Simulation summary

Task: estimate the r²SCAN+rVV10 result for the (1 1 0) surface plane of CuBTe2 (space group I-42d).
Answer: surface energy 0.52 J/m²

Task: estimate the r²SCAN result for Ag2SiO3 (space group P212121).
Answer: formation energy -1.58 eV per atom